* CoSiTe4 (P4/mmm): r2SCAN+rVV10 unit cell volume 153.1 Å³, number of formula units Z 1
* Sn2PbSi5 (Cmm2): PBEsol unit cell volume (Z = 2) 405.8 Å³, volume per atom 25.36 Å³
* Ba3SrZr4O11Te (P4/nmm): r2SCAN unit cell volume (40 atoms) 661.6 Å³, volume per atom 16.54 Å³
* ε-VO(PO4) (Cc): r2SCAN+U unit cell volume (Z = 4) 327.0 Å³
* Li2MgZnH6 (R3): r2SCANh unit cell volume (hexagonal axes, 30 atoms) 265.1 Å³
* SrPb2Te3 (C2/m): MACE-MPA-0 (machine-learned potential) unit cell volume 437.5 Å³, number of formula units Z 2
* nickel (Ni): PET-OMat-S (machine-learned potential) unit cell volume 43.06 Å³, number of atoms in the cell 4
* MoSi (P4/nmm): r2SCAN unit cell volume (Z = 2) 55.84 Å³
* NiAu5Pd2 (C222): PBEsol unit cell volume 249.5 Å³, number of formula units Z 2
* Cd4S3Te (Cm): PET-OMAD-S+D3(BJ) (machine-learned potential) unit cell volume 416.7 Å³, number of formula units Z 2, volume per atom 26.04 Å³
* Ce2CuPtIn (Pmc21): PBEsol unit cell volume 218.2 Å³, number of atoms in the cell 10, volume per atom 21.82 Å³
* SiGe5Sb8 (Pm): r2SCAN unit cell volume 470.9 Å³, number of formula units Z 1
* LuInSi2O7 (C2): PBEsol unit cell volume 269.7 Å³, number of formula units Z 2
* BaLaCu2O4 (Pmma): HSE06 unit cell volume (16 atoms) 249.4 Å³, volume per atom 15.59 Å³
* Mg2AgGaTe4 (I-42m): HSE06 unit cell volume (Z = 2) 517.6 Å³
* GdIn (Pm-3m): PET-OMat-S (machine-learned potential) unit cell volume 55.02 Å³, number of formula units Z 1
* MnMg2In (Fm-3m): MACE-MPA-0 (machine-learned potential) unit cell volume (Z = 4) 319.7 Å³, volume per atom 19.98 Å³
* W3Nb (Pm-3m): r2SCAN unit cell volume (Z = 1) 67.32 Å³
* WPt3 (P63/mmc): PET-OMat-S (machine-learned potential) unit cell volume (Z = 2) 124.8 Å³
* HfZrNb2O8 (P2/m): PBE unit cell volume (12 atoms) 128.8 Å³
* Co2PtAl3 (Cmmm): MACE-MPA-0 (machine-learned potential) (remark: doubtful: it relaxed to a cell whose proportions differ from the given one's by over 8%) unit cell volume (12 atoms) 151.8 Å³
* Zn3Mn (Pm-3m): PBEsol (remark: not the ground state) unit cell volume 52.00 Å³, number of formula units Z 1
* Li2Ag2O3 (P-1): r2SCAN unit cell volume (Z = 2) 174.4 Å³, volume per atom 12.46 Å³
* Gd8RhTa7O32 (C2): r2SCAN unit cell volume 1211 Å³, number of formula units Z 2
* AuAg4 (I4/m): EAM (force field) unit cell volume (10 atoms) 168.9 Å³
* AgAl (R-3m): LDA unit cell volume (hexagonal axes, Z = 3) 94.75 Å³
* AlGaBi2 (P4/mmm): PBEsol unit cell volume (4 atoms) 98.17 Å³
* HfVGe (I4/mmm): r2SCAN unit cell volume 199.4 Å³, number of formula units Z 4
* K2Na6Mn5O10 (Cm): PBE+U unit cell volume (Z = 2) 725.4 Å³
* CaNi2Cd (R-3m): PBEsol unit cell volume (hexagonal axes) 229.3 Å³, number of atoms in the cell 12
* hafnium zirconate (HfZrO4) (Pban): PET-OMAD-S (machine-learned potential) unit cell volume 131.7 Å³, number of atoms in the cell 12
* β-Na2S2 (P63/mmc): HSE06 unit cell volume 178.5 Å³, number of atoms in the cell 8